| formula | space group | case | method | remark | result |
|---|---|---|---|---|---|
| Li2Cu2PuS4 | C2/m, monoclinic | - | r²SCAN | - | b-axis hole mass m_h,b 0.59 m0; effective mass of holes at an angle of 10° to [10−1] 2.6 m0; hole mass 28° off the bc-plane normal 8.7 m0 |
| Sc2Te1.125S1.875 | Fddd | random alloy | r2SCAN+rVV10 | - | mixing enthalpy ΔH_mix 50.9 meV per atom; alloy interaction parameter 0.362 eV per shared site; theoretical density 4.03 g/cm3; volume in excess of the Vegard's law prediction 0.6 % |
| Sr2PtSbO6 | C2/m | (20-1) surface, ending in half a plane of O over half a plane of Sb, half a plane of O and Sr, from the bulk band edges | HSE06 | - | CBM depth below vacuum 4.89 eV |
| calcium ferrite-type CaAl2O4 | Pnma | at 300 K | r²SCAN | - | κ_L along a in a single 100 nm grain 7.4 W/mK; intragrain lattice thermal conductivity along b for a grain size of 100 nm 18 W/mK; c-axis lattice thermal conductivity of a single 100 nm grain 6.6 W/mK |
| C18H17BrO2S | P-1, triclinic | - | r2SCAN+rVV10 | - | sulfur 3p occupation number per atom 2.7; band center ε_3p − E_VBM of occupied S states -4.86 eV; bromine 4p occupation number per atom 5.0; band center ε_4p − E_VBM of occupied Br states -2.45 eV |
| Sr2CaIn3Bi6 | C2/m, monoclinic | shear strain of +3% between the [001] and [010] directions | PET-OMat-S (machine-learned potential) | without LO-TO splitting | maximum zone-center phonon frequency (no LO-TO splitting) 150 cm^-1 |
| Rb2Mo9S11 | R-3c, rhombohedral | - | r²SCAN | - | R at λ = 450 nm 35 %; R at λ = 550 nm 37 %; R at λ = 633 nm 33 %; R at λ = 650 nm 34 % |
| Zr2PdAl2 | P4/mbm, tetragonal | - | r²SCAN | elastically unstable | elastic constant C11 93.1 GPa; elastic constant C12 214 GPa; elastic constant C13 84.2 GPa; elastic constant C33 194 GPa; elastic constant C44 98.6 GPa; elastic constant C66 68.3 GPa |
| cubic Si (111)/rhombohedral IrF3 (0001) heterointerface | - | - | r2SCAN+rVV10 with HSE06 band edges | - | ΔE_v (film relative to the substrate) 1.65 eV; ΔE_c (film relative to the substrate) -0.465 eV |
| Ca2PtSnO6 | P2_1/c, monoclinic | - | r²SCAN | - | K/G 2.26; v_l 6.40 km s⁻¹; S-wave velocity V_S 3.37 km s⁻¹; Debye-averaged speed of sound 3.77 km s⁻¹; Debye temperature 491 K; minimum lattice thermal conductivity 1.4 W/mK |
| NiBi2 on β-Ga2O3(100) | - | - | r2SCAN with HSE06 band edges | this method failed its lab check | electron barrier height 0.36 eV; hole barrier height 3.82 eV |
| Mg2Cd2ZnTe5 | I-4m2 | - | HSE06 | - | calculated lowest direct bandgap 2.173 eV |
| C2H6Hg2O6S2 | C2/c, monoclinic | under an applied pressure of 6 GPa | rVV10 | - | cell volume per atom 10.5 Å^3/atom |
| Zn4Ga5Al2 | C2/m, monoclinic | - | r²SCAN | - | unscreened plasma energy of the conduction electrons 7.52 eV; smallest principal Drude plasma energy ħω_p 6.36 eV; lowest bulk plasmon energy 13.67 eV; negative of the ratio of the real to the imaginary part of the permittivity at 633 nm 1.1; total solar absorptance of an opaque surface 16 %; visible transmittance T_vis at a film thickness of 10 nm 9 % |
| ZrIrAuZn | I-4m2, tetragonal | - | PET-OMat-S (machine-learned potential) | - | lowest zone-center optical phonon frequency (negative if imaginary) 91.08 cm^-1 |
| Hf3Cu2Ge3 | Cmcm, orthorhombic | - | r²SCAN | - | hafnium 5d occupation number per atom 3.2; barycentre of the filled part of the Hf 5d band referenced to the Fermi energy -2.45 eV; copper 3d occupation number per atom 9.6; barycentre of the filled part of the Cu 3d band referenced to the Fermi energy -4.03 eV; germanium 4s occupation number per atom 1.3; barycentre of the filled part of the Ge 4s band referenced to the Fermi energy -9.62 eV |
| Ce2Hf2O5S2 | I4/mmm, tetragonal | - | r²SCAN | - | average QTAIM atomic volume of Ce 17.7 Å³; average QTAIM atomic volume of Hf 10.9 Å³; average QTAIM atomic volume of O 16.1 Å³; average QTAIM atomic volume of S 25.1 Å³ |
| C2H8Li2N8O8 | C2/c | - | r2SCAN+rVV10 | - | frequency of the highest phonon mode 3613 cm^-1; highest zone-center longitudinal optical phonon frequency 3613 cm^-1; average phonon frequency ⟨ω⟩ 912 cm^-1; θ_D (from mean phonon frequency) 1749 K; largest gap in the vibrational density of states (VDOS) 1667 cm^-1; zero-point energy 169.5 meV per atom |
| half-Heusler ZrRhSb | - | - | HSE06 | - | calculated bandgap energy 1.54 eV |
| CsCaBiF6 | Imma | - | r²SCAN | - | cell volume per atom 23.0 Å^3/atom |
| SrCaAg | Pnma, orthorhombic | - | r²SCAN | - | real part of the relative permittivity at 633 nm -11; imaginary part of the dielectric function at 633 nm 7.2 |
| glassy SiTeSe (atomic ratio Si:Te:Se = 29:31:40) | - | - | r2SCAN+rVV10 | a learned potential made the glass | mass per unit volume 3.82 g/cm3 |
| HfTiC | F-43m, cubic | - | r²SCAN | - | theoretical density 8.78 g/cm3; energy relative to the most stable decomposition products 39 meV per atom; cohesive energy of the solid 6.95 eV atom⁻¹; D(E_F) 0.34 per eV per atom |
| cubic RuAl (110)/TiO2 (101) (I4_1/amd) interface | - | - | r2SCAN+rVV10 | - | shortest interfacial contact distance 1.84 Å; interfacial dipole -0.358 eV |
| C10H10FeN12O2 | P2_1/c, monoclinic | - | r2SCAN+rVV10 | - | nitrogen 2p occupation number per atom 3.2; band center ε_2p − E_VBM of occupied N states -5.29 eV; hydrogen 1s occupation number per atom 0.5; band center ε_1s − E_VBM of occupied H states -7.53 eV |
| Pd3Te8 | R-3, rhombohedral | neutral vacant palladium site (Va_Pd), supercell of 33 atoms | r²SCAN | - | density of states within about 0.4 eV of the Fermi energy 0.491 states/eV per atom |
| Ca3NiIn3Ge2 | P-62m, hexagonal | - | r²SCAN | - | main component V_zz of the EFG tensor at Ge -15.0 ×10²¹ V/m²; Ge quadrupolar asymmetry parameter η_Q 0.00; magnitude of the Ge quadrupole coupling constant 71.1 MHz; highest zero-field quadrupole resonance frequency of the Ge nuclei 11.8 MHz |
| NaGa2I3 | I4/mmm, tetragonal | - | r2SCAN+rVV10 | - | average QTAIM atomic volume of Na 10.3 Å³; average QTAIM atomic volume of Ga 24.2 Å³; average QTAIM atomic volume of I 48.4 Å³ |
| Mg2OSe | Pmmn | - | HSE06 | - | calculated minimum direct band gap 3.62 eV; calculated band-gap energy (incl. SOC) 3.55 eV |
| Na2UO3 | C2/m, monoclinic | - | r²SCAN | - | net magnetization 0.33 Bohr magnetons per atom |
| Ti2SiP3 | P-4m2, tetragonal | - | r²SCAN | - | absorption cross section per particle volume (C_abs/V) for a small sphere immersed in water, 400 to 700 nm 8.0 μm²/μm³; absorption cross section per particle volume (C_abs/V) for a small sphere immersed in water, 700 to 1350 nm 4.1 μm²/μm³ |
| AgAl3As2Te2 | P-4m2 | Te on As's site | DD-RSH-CAM | - | trap level E_t − E_v (-/+) 1.53 eV; trap depth E_c − E_t (-/+) 0.20 eV |